Calculations on KIn2ClBr2 (#139) with DFT (r2SCAN) yield a unit cell volume (Z = 2) of 419.6 Å³.
Calculations on Li2PbSe3 (#44) with B3LYP yield a conventional cell volume of 333.4 Å³ and a number of atoms in the cell of 12.
Calculations on SnSi9 (P2/c) with r2SCAN+rVV10 yield a unit-cell volume of 425.2 Å³, a number of formula units Z of 2 and a volume per atom of 21.26 Å³.
With MACE-MPA-0 (machine-learned potential), we obtain for Mo2IrNiGe2 (#115) a volume of the conventional unit cell (Z = 1) of 85.33 Å³.
Calculations on Hf3Zn (#221) with DFT (LDA) yield a unit cell volume (Z = 1) of 74.01 Å³.
Calculations on SnZnO2 (#156) with SevenNet-l3i5 (machine-learned potential) yield a conventional cell volume of 192.9 Å³ and a number of formula units Z of 3.
With DFT (PBEsol), we obtain for lutetium trifluoride (LuF3) (#59) a cell volume (Z = 2) of 89.59 Å³.
With DFT (r2SCAN), we obtain for NaBa4Cd3 (#123) a volume of the unit cell of 331.7 Å³ and a number of atoms in the cell of 8.
Calculations on Cu2Al3 (Fmmm) with DFT (PBEsol) yield a unit-cell volume (20 atoms) of 275.8 Å³ and a volume per atom of 13.79 Å³.
With hybrid DFT (HSE06), we obtain for Pb3Cd3S2Se4 (#164) a unit-cell volume of 301.6 Å³ and a number of formula units Z of 1.
With DFT (r2SCAN), we obtain for SrPdO3 (#221) a unit cell volume (Z = 1) of 62.50 Å³.
With PET-MAD-S 1.6 (machine-learned potential), we obtain for W2Mo5N7 (#187) a cell volume V (Z = 1) of 141.5 Å³ and a volume per atom of 10.11 Å³.
With PET-MAD-S 1.6 (machine-learned potential), we obtain for TaVO5 (#129) a volume of the conventional unit cell (14 atoms) of 184.2 Å³.
Calculations on Y2PN2 (#139) with DFT (PBEsol) yield a volume of the conventional unit cell of 165.0 Å³ and a number of atoms in the cell of 10.
Calculations on sodium hexafluoroarsenate (NaAsF6) (#148) with r2SCAN+rVV10 yield a cell volume (hexagonal axes, Z = 3) of 305.5 Å³.
Calculations on Mg2Sc2Cu4B (#139) with hybrid DFT (HSE06) yield a cell volume V (18 atoms) of 280.3 Å³.
With r2SCAN+rVV10, we obtain for Fe2CO2F6 (#46) a cell volume (Z = 4) of 560.1 Å³ and a volume per atom of 12.73 Å³.
Calculations on CeRu2Al10 (#63) with DFT (r2SCAN) yield a volume of the unit cell of 847.1 Å³, a number of atoms in the cell of 52 and a volume per atom of 16.29 Å³.
With DFT (r2SCAN), we obtain for CsYZnSe3 (#63) a conventional cell volume of 734.9 Å³ and a number of formula units Z of 4.
Calculations on CaHAsO4 (#13) with DFT (r2SCAN) yield a cell volume V of 165.8 Å³ and a number of atoms in the cell of 14.
With DFT (r2SCAN), we obtain for KNa5(PO4)2 (#4) a volume of the unit cell of 439.0 Å³, a number of formula units Z of 2 and a volume per atom of 13.72 Å³.
Calculations on InBSb2 (#160) with DFT (PBE) yield a unit cell volume (hexagonal axes, 12 atoms) of 320.6 Å³.
With r2SCAN+rVV10, we obtain for barium metaniobate (BaNb2O6) (#55) a unit-cell volume of 247.1 Å³, a number of atoms in the cell of 18 and a volume per atom of 13.73 Å³.
Calculations on stannic oxide (SnO2) (#12) with DFT (LDA) yield a conventional cell volume (24 atoms) of 338.6 Å³ and a volume per atom of 14.11 Å³.
With DFT (LDA), we obtain for Ta4NbGa3 (#139) a cell volume V (Z = 2) of 257.6 Å³.
With DFT (LDA), we obtain for lead polonide (PbPo) (#216) a volume of the unit cell of 386.5 Å³ and a number of formula units Z of 4.
Calculations on In3GaSe4 (#97) with PET-MAD-S 1.6 (machine-learned potential) yield a cell volume of 434.8 Å³ and a number of atoms in the cell of 16.
Calculations on Sn2Si3C4Ge (#160) with rev-vdW-DF2 yield a volume of the unit cell (hexagonal axes, 30 atoms) of 445.0 Å³.
Calculations on La2OSe2 (#62) with DFT (PBEsol) yield a unit cell volume of 489.5 Å³ and a number of formula units Z of 4.
Calculations on Y2TaNbO8 (#5) with hybrid DFT (HSE06) yield a cell volume V of 292.9 Å³ and a number of atoms in the cell of 24.
Calculations on α-cristobalite silicon dioxide with DFT (LDA) yield a unit-cell volume (Z = 4) of 169.2 Å³.
Calculations on Sr5Pt2In (#140) with DFT (r2SCAN) yield a unit cell volume (32 atoms) of 1057 Å³.